Computed values

VSeS (Pm) was studied in r²SCAN+D3(BJ) (remark: another spin order may be lower), where its magnetic moment per formula unit equals 0.99 μB.